Calculated properties

Crystal & Space group & Functional & Heat of formation [eV atom⁻¹] \\
\hline
Ba$_{3}$SrPb$_{2}$O$_{6}$ & P$\bar{3}$m1, No. 164 & SevenNet-0 (machine-learned potential) & -2.12 \\
BaPt4Ga2 & P42/mnm & DFT (r2SCAN) & -0.73 \\